BiMoBaO$_6$ (P312, #149)
functional: rMS-RPBEl
volume of the unit cell: 156.6 Å³
number of atoms in the cell: 9

W$_2$B (I4$_1$/amd, #141)
functional: r2SCAN
volume of the unit cell: 293.8 Å³
number of atoms in the cell: 24